According to r2SCAN meta-GGA, tetragonal ordered Ba0.5Ca0.5NbO3 [P4/mmm] has a cell volume of 132.7 Å³ and a number of atoms in the cell of 10.
According to r2SCAN meta-GGA, monoclinic BaCu3SbO5 [P2/m] has a cell volume of 298.0 Å³ and a number of formula units Z of 2.